First-principles data

Formula & Functional & Result \\
\hline
Ti$_3$AlC$_2$(0001) (P6$_3$/mmc)/AlGaN$_2$(010) (Pmc2$_1$) [wurtzite (10-10)] stack & r2SCAN+rVV10 & closest atomic contact across the interface 2.04 angstrom; dipole potential step across the interface 0.782 eV \\
ZrIr$_3$(111) (Pm$\bar{3}$m)/HfS$_2$(0001) (P$\bar{3}$m1) stack & r2SCAN+rVV10 & closest atomic contact across the interface 2.30 angstrom; dipole potential step across the interface -0.37 eV \\
BaPd(010) (Cmcm)/AlN(10$\bar{1}$0) (P6$_3$mc) stack & r2SCAN+rVV10 & closest atomic contact across the interface 2.75 angstrom; dipole potential step across the interface -2.08 eV \\
NiS(10$\bar{1}$1) (R3m)/WSe$_2$(0001) (P6$_3$/mmc) stack & r2SCAN+rVV10 & closest atomic contact across the interface 3.16 angstrom \\
TiSi$_2$(001) (Fddd)/PbF$_2$(111) (Fm$\bar{3}$m) stack & r2SCAN+rVV10 & closest atomic contact across the interface 1.78 angstrom; dipole potential step across the interface 0.28 eV \\
CaNb$_2$O$_4$(010) (Pbcm)/Ba$_2$TiSi$_2$O$_8$(110) (P4bm) stack & r2SCAN+rVV10 & closest atomic contact across the interface 2.09 angstrom \\
P63/mmc Zr(10-10) on P63/mmc InSe(0001) & r2SCAN+rVV10 & closest atomic contact across the interface 2.61 angstrom; dipole potential step across the interface -1.61 eV \\